Simulation summary

When InGa4As2P3 [P1] is calculated with GGA-PBEsol, the crystal density is 4.792 g/cm³, the mean nearest-neighbour distance is 2.394 Å, the cell parameter a is 5.615 Å, the unit-cell edge length b is 6.860 Å, the c lattice constant is 6.868 Å and the mean As–neighbor distance (4 nearest neighbors) is 2.469 Å.
When Li3WO4 [P-1] is calculated with r²SCAN, the crystal density is 6.20 g/cm³, the energy above the lowest-energy combination of other phases is 44 meV per atom and the crystal binding energy relative to isolated atoms is 5.31 eV per atom.
When CuNi4O5 [I4/m] is calculated with r²SCAN, the crystal density is 6.90 g/cm³, the energy above the lowest-energy combination of other phases is 44 meV per atom and the crystal binding energy relative to isolated atoms is 4.71 eV per atom.
When orthorhombic Gd2Pd intermetallic [#62] is calculated with r²SCAN, the crystal density is 8.93 g/cm³, the energy above the lowest-energy combination of other phases is 29 meV per atom, the crystal binding energy relative to isolated atoms is 4.61 eV per atom and the total density of states (TDOS) at EF is 0.64 per eV per atom.
When MgIn2Te3 [Immm] is calculated with GGA-PBEsol, the crystal density is 6.25 g/cm³ and the total density of states (TDOS) at EF is 0.30 per eV per atom.
We ran r²SCAN on hexagonal Ir2B (iridium boride) [#194] and found that its crystal density is 18.48 g/cm³, its crystal binding energy relative to isolated atoms is 6.97 eV per atom and its total density of states (TDOS) at EF is 0.60 per eV per atom.
In experiments on MgSO4·H2O (C2/c), the density is 2.57 g/cm³. We ran r²SCAN on kieserite (MgSO4·H2O) and found that its crystal density is 2.58 g/cm³, its energy above the lowest-energy combination of other phases is -27 meV per atom and its crystal binding energy relative to isolated atoms is 4.41 eV per atom.
We ran r²SCAN on monoclinic MoO2Cl2·H2O [#11] and found that its crystal density is 2.87 g/cm³ and its crystal binding energy relative to isolated atoms is 4.09 eV per atom.